First-principles data

We ran r2SCAN+rVV10 on InS (space group C2/m) (at 600 K) and found that its median heat-carrier speed in the least thermally conductive direction is 1.1 km s⁻¹ and its median τph (heat carriers, lowest-κ direction) is 7.1 ps.

When a pair made of Ge incorporated on the Al sublattice and Zr incorporated on the Al sublattice (Ge_Al–Zr_Al) in alpha-Al₂O₃ is calculated with hybrid DFT (HSE06) (remark: some electrons of Ge_Al–Zr_Al(-3) may be the host's own; some electrons of Ge_Al–Zr_Al(-4) may be the host's own; Ge_Al–Zr_Al(-4) may not be converged; the host may rearrange around Ge_Al–Zr_Al(-4)), the (3-/4-) level relative to the valence band maximum is 8.04 eV and the (3-/4-) level's depth below the conduction band minimum is 0.07 eV.

We ran DFT (r2SCAN) on Mg₂GaAs (space group Cm) and found that its ε″ (interband, 3 eV) is 16 and its ε″ (interband, 5 eV) is 9.7.

When NpNi₂Sn₂ (space group I4/mmm) is calculated with DFT (PBEsol), the formation energy per atom is 0.0 eV per atom.

When CuAl2-type FeSn₂ (+3% shear strain between [100] and [001]) is calculated with WC, the net spin moment is 0.5 μB per atom.

When TaMnGaC (space group P3̄m1) is calculated with DFT (r2SCAN), the net spin moment is 0.6 μB per atom.

We ran r2SCAN + SOC on TlSe-type TlInTe₂ (remark: The undoped crystal's own electrons and holes change the coefficient by 10 μV/K or more up to 10¹⁸ per cm³ at 600 K and up to 10¹⁹ at 900 K, and the second set's often at heavier doping and lower temperature too. Those values hang on the gap, and on giving electrons and holes the same relaxation time. r2SCAN usually makes a gap too narrow. HSE06 gives these bands a gap of 0.84 eV) and found that its thermoelectric power of the undoped crystal at 300 K is -434 μV/K, its thermoelectric power of the undoped crystal at 600 K is -234 μV/K and its thermoelectric power of the undoped crystal at 900 K is -183 μV/K.

When Cl₂O (space group Imm2) is calculated with hybrid DFT (HSE06), the computed electronic band gap is 2.1 eV.

We ran DFT (r2SCAN) on ZrCrB₄ (space group Cmmm) and found that its worst-axis resistivity scaling figure of merit ρ0 × λ is 29.0 ×10⁻¹⁶ Ω m².

When W₃S₈O (space group Cmmm) (at 2 GPa) is calculated with DFT (PBEsol), the average DOS within approximately ±0.4 eV of the Fermi level is 0.510 states/eV per atom.

When LiNbFeCoP2 (space group P-4m2) is calculated with DFT (r2SCAN), the net spin moment is 0.0 μB per atom.

When YAu3Zn2 (space group P63/mmc) is calculated with DFT (r2SCAN), the Y-site Vzz is -2.07 ×10²¹ V/m², the Y quadrupolar asymmetry parameter ηQ is 0.00, the Zn-site Vzz is 3.41 ×10²¹ V/m², the Zn quadrupolar asymmetry parameter ηQ is 0.00, the Zn quadrupolar coupling constant CQ (absolute value) is 10.1 MHz and the maximum zinc nuclear quadrupole resonance (NQR) frequency is 3.02 MHz.